Calculations on DySe₂ (P4/nmm, #129) with DFT-r2SCAN yield an energy above hull of 34 meV/atom, a states at Fermi level of 0.13 per eV per atom, an unenhanced Sommerfeld coefficient of 0.93 mJ/(mol K²) and a density of 7.80 g/cm³.
Calculations on SrCuScSe3 (Cmcm) with DFT-r2SCAN yield a vibrational entropy (50 K) of 27.6 J/(mol K), a vibrational entropy (100 K) of 84.6 J/(mol K), a vibrational entropy (200 K) of 170.4 J/(mol K), a vibrational entropy (298 K) of 226.8 J/(mol K), a vibrational entropy (600 K) of 328.8 J/(mol K) and a vibrational entropy (1000 K) of 405.0 J/(mol K).
Calculations on RuPt2 (I4/mmm) with DFT-r2SCAN yield an energy above hull of 28 meV/atom, a cohesive energy of 5.88 eV/atom, a states at Fermi level of 1.24 per eV per atom, an unenhanced Sommerfeld coefficient of 8.79 mJ/(mol K²), a density of 18.5 g/cm³ and a formation energy with spin-orbit coupling of 0.002 eV/atom.
With DFT-r2SCAN, we obtain for ScNb₂Ge₂ (P4/mbm, #127) an energy above hull of 102 meV/atom, a cohesive energy of 5.55 eV/atom, a states at Fermi level of 0.39 per eV per atom, an unenhanced Sommerfeld coefficient of 4.55 mJ/(mol K²) and a density of 7.20 g/cm³.
With r²SCAN+rVV10, we obtain for amorphous 69.6SnO₂·24.2In₂O₃·6.2SiO₂ (remark: a learned potential made the glass) a vibrational entropy at 300 K of 2.44 k_B per atom and a zero-point energy of 67.9 meV/atom.
With r²SCAN+rVV10, harmonic, at constant volume, we obtain for MgZn₂S₃ (Cmc2₁, #36) a harmonic heat capacity at 298 K by r2SCAN of 133.2 J/(mol K).
Calculations on Ba5ScSe6 (C2/m) with r²SCAN+rVV10 yield an energy above hull of 88 meV/atom, a cohesive energy of 4.85 eV/atom, a states at Fermi level of 0.27 per eV per atom, an unenhanced Sommerfeld coefficient of 7.6 mJ/(mol K²) and a density of 5.12 g/cm³.
Calculations on Mn₂PtGe (P4/mmm, #123) with DFT-r2SCAN yield an energy above hull of 10 meV/atom, a cohesive energy of 4.45 eV/atom, a states at Fermi level of 0.42 per eV per atom, an unenhanced Sommerfeld coefficient of 3.96 mJ/(mol K²), a density of 10.63 g/cm³ and a formation energy with spin-orbit coupling of -0.435 eV/atom.
Calculations on TlErTe₂ (R3̄m, #166) with r²SCAN+rVV10 yield an isochoric heat capacity (50 K) of 63.6 J/(mol K), an isochoric heat capacity (100 K) of 87.6 J/(mol K), an isochoric heat capacity (200 K) of 96.4 J/(mol K), an isochoric heat capacity (298 K) of 98.4 J/(mol K), an isochoric heat capacity (600 K) of 99.2 J/(mol K) and an isochoric heat capacity (1000 K) of 99.6 J/(mol K).
Calculations on Sr7Sn3N2 (Cmmm) with DFT-r2SCAN yield an energy above hull of 0.0 meV/atom, a cohesive energy of 3.47 eV/atom, a states at Fermi level of 0.13 per eV per atom, an unenhanced Sommerfeld coefficient of 3.6 mJ/(mol K²), a density of 4.74 g/cm³ and a formation energy with spin-orbit coupling of -0.808 eV/atom.
Calculations on CsO₃I (R3m, #160) with DFT-PBEsol yield a lowest optical phonon at the zone centre (negative if imaginary) of 81.04 cm⁻¹, a mean linear thermal expansion coefficient at 300 K of 41.46 10⁻⁶/K, a thermal expansion coefficient across the c axis at 300 K of 40.18 10⁻⁶/K, a thermal expansion coefficient along the c axis at 300 K of 44.01 10⁻⁶/K, a mean Grüneisen parameter at 300 K of 1.655 and a heat capacity at constant pressure at 300 K of 110.35 J/(mol K).
With DFT-r2SCAN, we obtain for MnPd2Cu5 (Pbam) an energy above hull of 21 meV/atom, a cohesive energy of 4.03 eV/atom, a states at Fermi level of 0.26 per eV per atom, an unenhanced Sommerfeld coefficient of 4.88 mJ/(mol K²) and a density of 9.50 g/cm³.
Calculations on CrIr₂ (Cmcm, #63) with PBEsol+DMFT yield an electronic heat capacity coefficient γ of 5.811 mJ/(mol K²).
Calculations on Pd4Co5 (I4/mmm) with PBEsol+DMFT yield an electronic heat capacity coefficient γ of 301.95 mJ/(mol K²).
With r²SCAN+rVV10, we obtain for ordered Cs₀.₅Li₀.₅Cl (P4/nmm, #129) an isochoric heat capacity (50 K) of 20.4 J/(mol K), an isochoric heat capacity (100 K) of 34.6 J/(mol K), an isochoric heat capacity (200 K) of 44.2 J/(mol K), an isochoric heat capacity (298 K) of 47.2 J/(mol K), an isochoric heat capacity (600 K) of 49.2 J/(mol K) and an isochoric heat capacity (1000 K) of 49.6 J/(mol K).
With DFT-r2SCAN, we obtain for L12 ScPt₃ (Pm3̄m, #221) a vibrational entropy (50 K) of 15.2 J/(mol K), a vibrational entropy (100 K) of 51.6 J/(mol K), a vibrational entropy (200 K) of 107.6 J/(mol K), a vibrational entropy (298 K) of 144.8 J/(mol K), a vibrational entropy (600 K) of 212.8 J/(mol K) and a vibrational entropy (1000 K) of 263.6 J/(mol K).
Calculations on chalcopyrite CuGaTe2 (I-42d) with PET-OMAD-S (machine-learned potential) yield a mean linear thermal expansion coefficient at 300 K of 8.545 10⁻⁶/K, a mean Grüneisen parameter at 300 K of 0.921, a heat capacity at constant pressure at 300 K of 96.64 J/(mol K) and an entropy at 298.15 K of 164.04 J/(mol K). Measurements on it find a linear thermal expansion coefficient of 6.9 10⁻⁶/K.
With PBEsol+DMFT, we obtain for Fe3NiN4 (P-43m) an electronic heat capacity coefficient γ of 15.512 mJ/(mol K²).
Calculations on CaCoSb2 (P4/nmm) with PBEsol+DMFT yield an electronic heat capacity coefficient γ of 12.640 mJ/(mol K²).
With DFT-PBEsol, we obtain for Ba2ZrSnO6 (I4/m) a mean linear thermal expansion coefficient at 300 K of 7.886 10⁻⁶/K, a mean Grüneisen parameter at 300 K of 1.560, a heat capacity at constant pressure at 300 K of 209.4 J/(mol K) and an entropy at 298.15 K of 246.2 J/(mol K).
With PBEsol+DMFT, we obtain for RuIr₈ (I4/mmm, #139) (ε_[100] = -3%, uniaxial) an electronic heat capacity coefficient γ of 18.468 mJ/(mol K²).
With r²SCAN+U, we obtain for Ce₃(BO₃)₂Cl₃ (P6₃/m, #176) an isochoric heat capacity (50 K) of 67 J/(mol K), an isochoric heat capacity (100 K) of 150 J/(mol K), an isochoric heat capacity (200 K) of 224 J/(mol K), an isochoric heat capacity (298 K) of 262 J/(mol K), an isochoric heat capacity (600 K) of 312 J/(mol K) and an isochoric heat capacity (1000 K) of 333 J/(mol K).
With r²SCAN+U, we obtain for RbMn₂Ti₂O₇ (Imm2, #44) an energy above hull of 69 meV/atom, a states at Fermi level of 0.09 per eV per atom, an unenhanced Sommerfeld coefficient of 2.5 mJ/(mol K²) and a density of 4.25 g/cm³.
Calculations on BiPtSbO₆ (P3̄1c, #163) with DFT-r2SCAN yield a vibrational entropy (50 K) of 17.1 J/(mol K), a vibrational entropy (100 K) of 54.0 J/(mol K), a vibrational entropy (200 K) of 124.2 J/(mol K), a vibrational entropy (298 K) of 185.4 J/(mol K), a vibrational entropy (600 K) of 319.5 J/(mol K) and a vibrational entropy (1000 K) of 428.4 J/(mol K).